compound; functional; unit cell volume (Z = 2) [Å³]
wurtzite cadmium selenide; LDA; 110.2